trigonal RbKBaCu (P-3m1) / DFT-r2SCAN / magnetic moment: 0.00 μB/formula unit
orthorhombic MgCu3O4 (Amm2) / DFT-PBEsol (remark: another spin order may be lower) / magnetic moment: 1.09 μB per formula unit
cubic BaVO3 (Pm-3m) / DFT-r2SCAN / total magnetic moment per formula unit: 1.0 μB
monoclinic Pb3Tb14Se24 (C2) / r2SCAN+rVV10 (remark: 4f moments left out) / net magnetic moment: 0.00 μB per formula unit
triclinic GdBi31O16Se32 (P1) / r2SCAN+rVV10 (remark: the magnetic order is undecided) / net magnetic moment per f.u.: 7.00 Bohr magnetons
rhombohedral LuBiPoSe2 (R3m) / optB86b-vdW / net moment: 0.00 μB/formula unit
AgNpO2(SeO3) (P-1) / DFT-r2SCAN / total spin moment: 2.0 μB per formula unit
monoclinic Co2NiCl5Br (Cm) / r2SCAN0 (remark: another spin order may be lower) / total spin moment per formula unit: 8.00 μB